Calculated properties

Q: What does r²SCAN+rVV10 give for La2PdAs2 in P6_3/mmc, No. 194?
A: The unit-cell volume is 251.1 Å³, the number of atoms in the cell is 10 and the volume per atom is 25.11 Å³.

Q: What does hybrid DFT (HSE06) give for Mg2PtCu in P4/mmm, No. 123?
A: The unit-cell volume (Z = 1) is 62.35 Å³ and the volume per atom is 15.59 Å³.

Task: estimate the DFT-PBE result for Ge3Si in R3m, No. 160.
Answer: unit-cell volume (hexagonal axes) 275.8 Å³ and number of formula units Z 3

Task: estimate the DFT-PBE result for AgNiAsBr in R3m, No. 160.
Answer: unit-cell volume (hexagonal axes) 243.5 Å³ and number of atoms in the cell 12

Task: estimate the DFT (r2SCAN) result for TiSeS in P-4m2, No. 115.
Answer: unit-cell volume (Z = 8) 507.0 Å³ and volume per atom 21.12 Å³

Task: estimate the DFT (LDA) result for Ti2NSb in P6_3/mmc, No. 194.
Answer: unit-cell volume 110.6 Å³, number of formula units Z 2 and volume per atom 13.83 Å³

Q: What does r²SCAN+rVV10 give for B4NP2As in Pm, No. 6?
A: The unit-cell volume is 84.57 Å³ and the number of formula units Z is 1.

Task: estimate the DFT (r2SCAN) result for Ti3VSi2N2 in P-3m1, No. 164.
Answer: unit-cell volume (Z = 2) 191.4 Å³